Computed values

With PET-OMAD-S (machine-learned potential), we obtain for intermetallic Ag2Cu3Al5 (Cm) a volume of the conventional unit cell (20 atoms) of 300.4 Å³ and a volume per atom of 15.02 Å³.
Calculations on Cd2Zn3S4Se (I-4m2) with DFT-PBEsol yield a unit-cell volume of 437.0 Å³ and a number of formula units Z of 2.
Calculations on Ir5CoAl6 (Cmmm) with DFT-PBE yield a unit cell volume of 322.2 Å³, a number of atoms in the cell of 24 and a volume per atom of 13.43 Å³.
With MACE-MPA-0 (machine-learned potential), we obtain for intermetallic Ni2InSn (Cmcm) a unit cell volume of 255.2 Å³ and a number of formula units Z of 4.
With DFT-PBEsol, we obtain for intermetallic TaNb2Cd2 (I4/mmm) a unit-cell volume (Z = 2) of 187.2 Å³.
With DFT-PBEsol, we obtain for Ge3SbO4F3 (P1) a volume of the unit cell (Z = 1) of 182.8 Å³.
Calculations on BaCoGeO4 (P63) with r2SCAN+U yield a unit cell volume of 662.8 Å³ and a number of atoms in the cell of 42.
Calculations on CaF2·5H2O (C2) with r2SCAN+D3 yield a cell volume V of 642.2 Å³, a number of formula units Z of 4 and a volume per atom of 8.920 Å³.
With DFT-r2SCAN, we obtain for ZnCdO2 (P4/mmm) a volume of the unit cell (4 atoms) of 46.27 Å³.
With DFT-r2SCAN, we obtain for intermetallic TiPd8 (I4/mmm) a unit cell volume (Z = 2) of 266.9 Å³.
Calculations on Ba5P4 (Cmce) with r2SCAN+rVV10 yield a unit-cell volume (Z = 4) of 1162 Å³ and a volume per atom of 32.29 Å³.
With PET-MAD-S 1.6 (machine-learned potential), we obtain for yttrium scandium nitride (YSc2N3) (P-3m1) a unit cell volume (Z = 1) of 74.35 Å³.